Simulation summary

compound	symmetry	functional	remark	result
Al2 Hg1 Sn1	Cm, No. 8	MACE-MPA-0 (machine-learned potential)	doubtful	volume of the unit cell (Z = 2) 176.0 Å³
Ga1 Li1 S4 Zn2	I-42m, No. 121	DFT-PBEsol	-	unit cell volume 309.7 Å³; number of formula units Z 2
C10H10F6IN2P	C2/m, No. 12	HSE06+D3(BJ)	-	unit-cell volume 721.0 Å³; number of atoms in the cell 60
ordered Hf0.5Ti0.5O2	P2_12_12_1, No. 19	DFT-r2SCAN	-	unit cell volume (24 atoms) 284.8 Å³; volume per atom 11.87 Å³